Calculated properties

- Cu2GaAlTe4 (I-42m): r2SCAN+rVV10 and r2SCAN largest longitudinal piezoelectric stress constant 0.09 C/m², piezoelectric coefficient d_33 maximized over crystal orientation 1.2 pC/N, maximum piezoelectric strain constant in shear 2.1 pC/N, abs(d_h) 0.0 pC/N, max. longitudinal piezo voltage constant g 10.9 mV m/N, largest squared electromechanical coupling coefficient for thickness vibration 0.1 %
- InGa2As3 (Cc): r2SCAN+rVV10 and r2SCAN largest longitudinal piezoelectric stress constant 0.17 C/m², piezoelectric coefficient d_33 maximized over crystal orientation 1.7 pC/N, maximum piezoelectric strain constant in shear 3.0 pC/N, abs(d_h) 0.0 pC/N, max. longitudinal piezo voltage constant g 13.4 mV m/N, largest squared electromechanical coupling coefficient for thickness vibration 0.2 %
- InGaN2 (I-42d): r2SCAN largest longitudinal piezoelectric stress constant 0.62 C/m², piezoelectric coefficient d_33 maximized over crystal orientation 2.7 pC/N, maximum piezoelectric strain constant in shear 5.2 pC/N, abs(d_h) 0.0 pC/N, max. longitudinal piezo voltage constant g 24.7 mV m/N, largest squared electromechanical coupling coefficient for thickness vibration 1.1 %
- TiMnPtAl (F-43m): r2SCAN largest longitudinal piezoelectric stress constant 1.65 C/m², piezoelectric coefficient d_33 maximized over crystal orientation 6.5 pC/N, maximum piezoelectric strain constant in shear 11.3 pC/N, abs(d_h) 0.0 pC/N, max. longitudinal piezo voltage constant g 15.8 mV m/N, largest squared electromechanical coupling coefficient for thickness vibration 1.8 %
- dimagnesium titanate (P4122): r2SCAN largest longitudinal piezoelectric stress constant 0.00 C/m², piezoelectric coefficient d_33 maximized over crystal orientation 0.0 pC/N, maximum piezoelectric strain constant in shear 0.6 pC/N, abs(d_h) 0.0 pC/N, max. longitudinal piezo voltage constant g 0.0 mV m/N, largest squared electromechanical coupling coefficient for thickness vibration 0.0 %
- Ag2CdSiO4 (I-4): r2SCAN largest longitudinal piezoelectric stress constant 0.43 C/m², piezoelectric coefficient d_33 maximized over crystal orientation 10.4 pC/N, maximum piezoelectric strain constant in shear 27.9 pC/N, abs(d_h) 0.0 pC/N, max. longitudinal piezo voltage constant g 38.1 mV m/N, largest squared electromechanical coupling coefficient for thickness vibration 0.6 %
- thallium zinc phosphate (P21): r2SCAN largest longitudinal piezoelectric stress constant 0.50 C/m², piezoelectric coefficient d_33 maximized over crystal orientation 7.1 pC/N, maximum piezoelectric strain constant in shear 16.9 pC/N, abs(d_h) 2.3 pC/N, max. longitudinal piezo voltage constant g 51.7 mV m/N, largest squared electromechanical coupling coefficient for thickness vibration 2.0 %
- CsCa(CO3)F (P-62m): r2SCAN largest longitudinal piezoelectric stress constant 0.01 C/m², piezoelectric coefficient d_33 maximized over crystal orientation 0.1 pC/N, maximum piezoelectric strain constant in shear 0.3 pC/N, abs(d_h) 0.0 pC/N, max. longitudinal piezo voltage constant g 2.1 mV m/N, largest squared electromechanical coupling coefficient for thickness vibration 0.0 %
- Ba2TeSe5 (Cm): r2SCAN+rVV10 and r2SCAN largest longitudinal piezoelectric stress constant 0.14 C/m², piezoelectric coefficient d_33 maximized over crystal orientation 3.2 pC/N, maximum piezoelectric strain constant in shear 6.6 pC/N, abs(d_h) 0.9 pC/N, max. longitudinal piezo voltage constant g 17.9 mV m/N, largest squared electromechanical coupling coefficient for thickness vibration 0.2 %
- SrNbAsO6 (P312): r2SCAN largest longitudinal piezoelectric stress constant 0.22 C/m², piezoelectric coefficient d_33 maximized over crystal orientation 3.1 pC/N, maximum piezoelectric strain constant in shear 8.8 pC/N, abs(d_h) 0.0 pC/N, max. longitudinal piezo voltage constant g 20.8 mV m/N, largest squared electromechanical coupling coefficient for thickness vibration 0.1 %